Simulation summary

## Au₅Pd (Cmmm)
AM05 results
unit cell volume: 200.6 Å³
number of formula units Z: 2

## beta-Ba₃Ge₄
DFT (r2SCAN) results
unit cell volume (Z = 4): 905.2 Å³

## Heusler AlCo₂Nb
vdW-DF2 results
cell volume V (16 atoms): 222.5 Å³

## Bi₂ZnB₂O₇ (bismuth zinc oxyborate) (Pba2)
vdW-DF3-opt2 results
volume of the unit cell: 585.6 Å³
number of formula units Z: 4

## Ga₂In₂S₂SeTe (Pm)
DFT (PBEsol) results
volume of the conventional unit cell: 194.3 Å³
number of formula units Z: 1

## Se₄TeZn₅ (I-4m2)
DFT (r2SCAN) results
volume of the unit cell (20 atoms): 477.0 Å³

## Cs₃FS (Pm-3m)
r2SCAN+D4 results
cell volume: 178.2 Å³
number of atoms in the cell: 5
volume per atom: 35.65 Å³

## Nb5Mo (C2/m)
DFT (PBEsol) results
unit cell volume: 204.8 Å³
number of atoms in the cell: 12

## IrRu₃ (Pm-3m)
DFT (PBEsol) results
unit cell volume (Z = 1): 54.02 Å³

## BaCl₅Tl (C2/c)
r2SCAN+rVV10 results
cell volume V (28 atoms): 759.6 Å³
volume per atom: 27.13 Å³

## HfN₃TiZr (Imm2)
DFT (r2SCAN) results
unit-cell volume (12 atoms): 133.7 Å³

## NbMoIr6 (P-6m2)
PET-MAD-S 1.6 (machine-learned potential) results
conventional cell volume: 117.3 Å³
number of atoms in the cell: 8